With MACE-MPA-0+D3(BJ) (machine-learned potential), we obtain for rhombohedral GaScO₃ (R3c, no. 161) a unit cell volume (hexagonal axes, Z = 6) of 322.0 Å³.
Calculations on NiGe (P213) with r2SCAN meta-GGA yield a volume of the conventional unit cell (8 atoms) of 102.0 Å³.
With rev-vdW-DF2, we obtain for BiSbTe3 (R3m) a cell volume (hexagonal axes) of 513.1 Å³ and a number of atoms in the cell of 15.
With rVV10, we obtain for CoAsO4 (C2/m) a unit cell volume of 128.3 Å³ and a number of formula units Z of 2.
Calculations on tetragonal potassium niobate (P4mm, no. 99) with GGA-PBE yield a volume of the conventional unit cell of 67.59 Å³ and a number of atoms in the cell of 5.
Calculations on WNi2Cu (Fm-3m) with EAM (force field) yield a cell volume V of 203.3 Å³, a number of atoms in the cell of 16 and a volume per atom of 12.70 Å³.
Calculations on hexagonal Ti₃YB₈ (P6/mmm, no. 191) with PET-OMAD-S (machine-learned potential) yield a cell volume V (12 atoms) of 111.1 Å³.
Calculations on chalcopyrite copper indium sulfide (I4̄2d, no. 122) with HSE06+D3 yield a volume of the unit cell (16 atoms) of 330.1 Å³.
Calculations on TiPd2In (Fm-3m) with r2SCAN meta-GGA yield a unit-cell volume of 262.3 Å³, a number of atoms in the cell of 16 and a volume per atom of 16.39 Å³.
With HSE06+D3, we obtain for hcp argon (P6₃/mmc, no. 194) (remark: doubtful: two programs disagree under rVV10) a cell volume V of 84.81 Å³, a number of atoms in the cell of 2 and a volume per atom of 42.41 Å³.
With GGA-PBEsol, we obtain for rhombohedral Nb₂ScC₂ (R3̄m, no. 166) a cell volume V (hexagonal axes) of 197.8 Å³ and a number of formula units Z of 3.
Calculations on tetragonal Al₄CoRh₂Ru (P4mm, no. 99) with r2SCAN meta-GGA yield a volume of the unit cell (Z = 1) of 102.3 Å³ and a volume per atom of 12.79 Å³.
With GGA-PBEsol, we obtain for Cu5In2 (Cccm) a volume of the conventional unit cell (Z = 4) of 399.2 Å³.
With SevenNet-0 (machine-learned potential), we obtain for monoclinic Nb₂TaNa₃O₉ (Cm, no. 8) (remark: doubtful) a unit cell volume of 388.9 Å³ and a number of formula units Z of 2.
With PET-OMat (a learned potential that was trained on PBE), at its own relaxed structure and not DFT's, we obtain for β-uranium trioxide (remark: in space group P2_1/m) a unit cell volume of 638.0 Å³, a number of formula units Z of 10 and a volume per atom of 15.95 Å³.
With WC, we obtain for tetragonal Al₂TiTa (I4/mmm, no. 139) a unit-cell volume of 128.3 Å³ and a number of formula units Z of 2.
With r2SCAN meta-GGA, we obtain for ScHfIrPd (F-43m) a volume of the unit cell of 279.4 Å³, a number of atoms in the cell of 16 and a volume per atom of 17.46 Å³.
Calculations on orthorhombic Zn₃IrZr₄ (Pmmm, no. 47) with r2SCAN meta-GGA (remark: doubtful: it relaxed to a cell whose proportions differ from the given one's by over 8%) yield a volume of the conventional unit cell (8 atoms) of 145.6 Å³ and a volume per atom of 18.20 Å³.
Calculations on trigonal Cu₂V₄CN (P3̄m1, no. 164) with r2SCAN+SOC yield a unit-cell volume (Z = 1) of 89.63 Å³.
With r2SCAN+rVV10, we obtain for CaAuSb (R3m) a cell volume V (hexagonal axes) of 461.2 Å³ and a number of atoms in the cell of 18.
Calculations on cubic Al₄Ag₁₂Mg₁₃Ge₁₆ (I4̄3m, no. 217) with GGA-PBEsol yield a cell volume of 1847 Å³ and a number of atoms in the cell of 90.
With PET-MAD-S 1.6 (machine-learned potential), we obtain for rhombohedral ordered In₀.₅Ga₀.₅As (R3̄m, no. 166) a cell volume V (hexagonal axes, 12 atoms) of 251.0 Å³.
With GGA-PBEsol, we obtain for orthorhombic BiSb₃SeTe₅ (Imm2, no. 44) a volume of the conventional unit cell of 605.0 Å³ and a number of atoms in the cell of 20.
Calculations on hexagonal cobalt mononitride (P6̄m2, no. 187) with GGA-PBEsol yield a unit cell volume of 15.56 Å³ and a number of formula units Z of 1.